Computed values

According to PET-OMat-S (machine-learned potential), tetragonal RuCoAl₂ (P4/mmm) has a unit cell volume of 50.73 Å³ and a number of formula units Z of 1.

At the DFT (r2SCAN) level, cubic Tl₂ZrTeO₆ (Fm3̄m) shows a unit cell volume (40 atoms) of 543.6 Å³.

At the PET-OMat-S (machine-learned potential) level, trigonal CaAl₂Ge₂O₈ (P3̄) shows a unit cell volume (13 atoms) of 184.3 Å³.

According to DFT (r2SCAN), cubic ThNiPb (F4̄3m) has a unit cell volume (Z = 4) of 290.9 Å³ and a volume per atom of 24.24 Å³.

According to DFT (r2SCAN), hexagonal sodium trifluorostannate (P6₃mc) has a unit cell volume (10 atoms) of 177.0 Å³.

At the hybrid DFT (HSE06) level, NaICl2 (P63/mmc) shows a unit cell volume of 265.1 Å³ and a number of atoms in the cell of 8.

According to PET-OMat-S (machine-learned potential), C40 tantalum disilicide (P6₄22) has a unit cell volume (9 atoms) of 132.3 Å³.

According to r2SCAN+rVV10, triclinic C₁₄H₁₆Cu₂I₂N₂S (P1̄) has a unit cell volume (74 atoms) of 873.9 Å³ and a volume per atom of 11.81 Å³.

According to PET-OMat-S (machine-learned potential), orthorhombic TaV₂Co₅ (Cmmm) has a unit cell volume of 192.1 Å³ and a number of formula units Z of 2.

According to hybrid DFT (HSE06), Ag3SbSe2S2 (C2) has a unit cell volume (16 atoms) of 420.0 Å³.

At the GFN1-xTB (tight binding) level, orthorhombic Mo₃WS₈ (Imm2) (remark: doubtful: it relaxed to a cell whose proportions differ from the given one's by over 8%) shows a unit cell volume of 421.8 Å³, a number of formula units Z of 2 and a volume per atom of 17.57 Å³.

At the DFT (r2SCAN) level, orthorhombic USiAsO (Pmmn) shows a unit cell volume (Z = 2) of 146.4 Å³ and a volume per atom of 18.30 Å³.